Simulation summary

Compound & Space group & System & Theory & Remark & Result \\
\hline
rhombohedral HgCd$_{4}$S$_{5}$ & R3m & - & r2SCAN+SOC & The undoped crystal's own electrons and holes change the coefficient by 10 μV/K or more up to 10¹⁸ per cm³ at 900 K, and the second set's often at heavier doping and lower temperature too. Those values hang on the gap, and on giving electrons and holes the same relaxation time. r2SCAN usually makes a gap too narrow. HSE06 gives these bands a gap of 1.54 eV & undoped conductivity over relaxation time (600 K) 0.00053 ×10¹⁸ per Ω m s; undoped conductivity over relaxation time (900 K) 0.019 ×10¹⁸ per Ω m s \\
cubic AgInCr$_{4}$Se$_{8}$ & F$\bar{4}$3m & for T = 600 K & DFT-r2SCAN & - & median free path (heat carriers) 56 nm; median speed (heat carriers) 2.1 km/s; median lifetime (heat carriers) 20 ps \\
monoclinic NaReBr$_{6}$ & C2/m & - & r2SCAN+rVV10 & - & states at Fermi level with spin-orbit coupling 0.40 per eV per atom \\
trigonal Hf$_{3}$ZrS$_{5}$Te$_{3}$ & P3m1 & - & rVV10 & without LO-TO splitting & highest zone-center phonon 299 cm⁻¹ \\
orthorhombic Hf$_{3}$PbC & Cmcm & - & DFT-HSE06 & - & density of states within about 0.2 eV of the Fermi level 0.341 states/eV per atom \\
tetragonal TiNb$_{2}$Pd & P4mm & - & DFT-r2SCAN & - & permittivity at 633 nm (ε1) -11; permittivity at 633 nm (ε2) 30 \\
SrCaAu2P2 & P-3m1 & - & DFT-r2SCAN & - & formation energy -1.0 eV per atom \\
BaAg3Sn & I4mm & - & DFT-r2SCAN & - & formation energy -0.3 eV per atom \\
tetragonal CaCo$_{2}$SiSn & I4mm & - & MACE-MPA-0 (machine-learned potential) & - & formation energy -0.4 eV per atom \\
tetragonal Rb$_{2}$AgPuCl$_{6}$ & I4/m & - & r2SCAN+rVV10 shifted to the HSE06 gap & - & refractive index at long wavelengths 1.70; electronic permittivity 2.89; refractive index at 589 nm 1.72; birefringence at long wavelengths 0.012; birefringence at 589 nm 0.014; Abbe number 40 \\
Na3Zn2PtO6 & C2/m & - & DFT-r2SCAN & - & magnetisation 0.090 T; spin polarisation at Fermi level -97 % \\
CaMgHf2O6 & P42/nmc & (001) surface & DFT-r2SCAN & - & surface energy 1.6 J/m² \\